Simulation summary

crystal; symmetry; system; theory; tensile surface stress averaged over directions [N/m]
CuBaS₃; P2₁; (001) face, top layer S, then S and Ba; r2SCAN+rVV10; 0.4
Nb₃SiC; Cmcm; (130) face, top layer Si, then Nb; r2SCAN; 2.4
CrSi2-type Sn₂Hf; -; (112̄1) face, top layer Sn2Hf, then Sn2Hf and Sn2Hf; r2SCAN; 1.1
SnCoTh; P6̄2m; (101̄0) face, top layer a half-occupied layer of SnCoTh, then Sn; r2SCAN; 1.5
Te; C2/m; (001) face, top layer a half-occupied layer of Te, then Te and Te; r2SCAN+rVV10; 0.1
alpha-V₂Zn₂O₇; -; (111̄) face, top layer O, then O and ZnO; r2SCAN; 1.8
Al₄Co₂Mn; R3̄m; (101̄1) face, top layer Al, then Co, Al and Mn; r2SCAN; 0.5
AlPdTm; Pnma; (101) face, top layer TmPd, then Tm; r2SCAN; 1.9
C₈H₆Br₂CdN₄; Cmcm; (011) face, top layer 2 H, then 4 H; r2SCAN+rVV10; 0.2
Hf₂N₂S; P3̄m1; (101̄0) face, top layer a half-occupied layer of S, then HfN; r2SCAN; 0.4
AlYC; Cmcm; (021) face, top layer Y, then AlC; r2SCAN+rVV10; 2.1
Ba₂GeSb₄S₁₀; P4₂/mbc; (101) face, top layer a half-occupied layer of Ba, then a half-occupied layer of S, a half-occupied layer of Ba and SbS; r2SCAN+rVV10; -0.3
Y2SnTe4; C2/m; (20-1) surface, ending in Te over Y; r2SCAN+rVV10; 0.7
In₃Sc₂YTe₆; C2/m; (001) face, top layer a half-occupied layer of In, then 3 Te; r2SCAN+rVV10; 0.3
milotaite (PdSbSe); -; (210) face, top layer 2 Sb, then 2 Pd; r2SCAN; 1.1
Zn₃Hf₂Mg; P4/mmm; (101) face, top layer HfZn, then MgZn; r2SCAN; 1.4